Calculated properties

r²SCAN gives InBiTe2 [R-3m, no. 166] a cell volume V (hexagonal axes) of 404.6 Å³ and a number of atoms in the cell of 12. r²SCAN gives Cd3ZnO4 [Pmmm] a cell volume V of 97.99 Å³, a number of formula units Z of 1 and a volume per atom of 12.25 Å³. LDA gives AlCuBe2Te4 [I-42m, no. 121] a cell volume V of 382.4 Å³, a number of atoms in the cell of 16 and a volume per atom of 23.90 Å³. PET-OMat-S (machine-learned potential) gives Nb5Hf3N8 [Pmm2, no. 25] a cell volume V (Z = 1) of 179.0 Å³. GGA-PBEsol gives BiInZr6 [Pm-3, no. 200] a cell volume V (Z = 1) of 176.1 Å³ and a volume per atom of 22.01 Å³. EAM (force field) predicts that W2Ta [Fmmm, no. 69] has a cell volume V (12 atoms) of 197.4 Å³. r²SCAN+rVV10 predicts that MgP2N4 [I-4] has a cell volume V of 149.9 Å³ and a number of formula units Z of 2. LDA gives Cs2KRbIn4O4 [P1] a cell volume V of 288.6 Å³, a number of atoms in the cell of 12 and a volume per atom of 24.05 Å³.